DFT results

At the PBE0 level, Mg on Hf's site next to Y on Hf's site in HfZrO4 (Pc) (an ordered alloy) (remark: Mg_Hf–Y_Hf can rearrange into a lower defect) shows an acceptor ionization energy (1-/0) of 1.28 eV.
At the r2SCAN+rVV10 level, C12H19Ga (P-1) shows a shear elastic modulus of 6.0 GPa, a Young's modulus of 15.1 GPa, a Poisson ratio of 0.26, a crystal density of 1.40 g/cm³, a B of 10.3 GPa and an A^U of 0.36.
At the r2SCAN+rVV10 level, C<sub>16</sub>H<sub>30</sub>Al<sub>2</sub>N<sub>2</sub>O<sub>2</sub> (P-1) shows a principal component of the electric field gradient at the nitrogen site of 5.33 ×10²¹ V/m², an asymmetry parameter of the electric field gradient at N of 0.39, a N quadrupolar coupling magnitude of 2.63 MHz, a highest nuclear quadrupole resonance frequency of nitrogen of 2.23 MHz, a principal component of the electric field gradient at the aluminum site of 5.22 ×10²¹ V/m² and an asymmetry parameter of the electric field gradient at Al of 0.83.
According to DFT-r2SCAN, the (0001) surface of Zr2VFe3 (R-3m) (ending in Zr over V) has a work function φ of 3.54 eV.
At the PBE0 level, C<sub>3</sub>H<sub>5</sub>NS<sub>2</sub> (P-1) (at 1.5 GPa) shows a calculated minimum direct band gap of 4.513 eV.
According to r2SCAN+rVV10, a (100)-oriented surface of SiSe<sub>2</sub> (P2<sub>1</sub>/c) (top layer Se, then Se and Si) has an outward displacement of the outermost Se atoms relative to the slab centre of 0.03 Å.
According to r2SCAN with HSE06 band edges, a Cl<sub>O</sub> center in Ba<sub>2</sub>ScO<sub>3</sub>F (I4mm) (site 2a at 0 0 0.48) (remark: further charges may be stable) has an unpaired electron count at charge +1 of 0.00 and an unpaired electron count at charge 0 of 1.
According to r2SCAN with HSE06 band edges, a V<sub>Ag</sub> center in orthorhombic AgGaS<sub>2</sub> (in the growth that favours it most) has an E<sub>form</sub> at the VBM (q = +1) of 1.52 eV, an E<sub>form</sub> at the VBM (q = 0) of 1.15 eV and an E<sub>form</sub> at the VBM (q = -1) of 1.27 eV.